First-principles data

compound & symmetry & functional & remark & result \\
\hline
CuSiO$_{3}$ & #51 & PET-OMat-S+D3(BJ) (machine-learned potential) & not the ground state & unit cell volume (Z = 2) 115.7 Å³ \\
MgCoNi$_{2}$N & #123 & GGA-PBEsol & - & unit-cell volume (Z = 1) 53.09 Å³ \\
LuSF & #62 & GGA-PBE & - & unit-cell volume (Z = 4) 227.9 Å³ \\
C5H4N2S2 & P21/m & r2SCAN+D3(BJ) & - & unit-cell volume (26 atoms) 307.7 Å³ \\
LaSm & R-3m & MACE-MPA-0 (machine-learned potential) & - & volume of the unit cell (hexagonal axes, Z = 3) 212.7 Å³; volume per atom 35.45 Å³ \\
BaTiF6 & R-3m & r²SCAN & - & unit cell volume (hexagonal axes) 343.2 Å³; number of formula units Z 3; volume per atom 14.30 Å³ \\
V$_{2}$Se & #129 & rVV10 & - & volume of the unit cell (6 atoms) 98.36 Å³; volume per atom 16.39 Å³ \\
Ti3MoAl2 & P-3m1 & r²SCAN & - & unit cell volume 95.64 Å³; number of atoms in the cell 6 \\
ordered Ba$_{0.5}$Ca$_{0.5}$MnCl$_{4}$ & #147 & r2SCAN+U+rVV10 & - & unit cell volume (12 atoms) 323.2 Å³ \\
Ag$_{3}$O$_{4}$ & #14 & GGA-PBEsol & - & conventional cell volume 181.2 Å³; number of atoms in the cell 14 \\
Ga$_{3}$AlPAs$_{3}$ & #25 & PBEsol+D3(BJ) & - & cell volume V 174.2 Å³; number of formula units Z 1 \\
LiZr$_{3}$Rh$_{2}$N & #227 & r²SCAN & - & unit cell volume 1714 Å³; number of formula units Z 16 \\
BaIn$_{6}$Si$_{2}$ & #123 & DFT-LDA & - & unit cell volume 220.1 Å³; number of formula units Z 1 \\
Zn$_{2}$BN$_{2}$Cl & #15 & GGA-PBEsol & - & unit cell volume (Z = 4) 330.3 Å³ \\
chalcopyrite CuBSe$_{2}$ & #122 & r²SCAN & - & unit cell volume (Z = 4) 270.5 Å³ \\
V$_{2}$Te$_{2}$O$_{9}$ & #43 & r²SCAN & - & unit-cell volume 1385 Å³; number of formula units Z 8 \\